Computed values

| compound | space group | functional | remark | total spin moment [μB/formula unit] |
|---|---|---|---|---|
| Fe2CoB2 | P4/mbm | HISS | - | 6.66 |
| K2PdF4 (potassium tetrafluoropalladate(II)) | P4/mmm | r2SCAN+rVV10 | - | 0.00 |
| Zn2GeS4 | I-42m | r2SCAN meta-GGA | - | 0.00 |
| CdNi5 | P-62m | MS-PBEl | another spin order may be lower | 2.59 |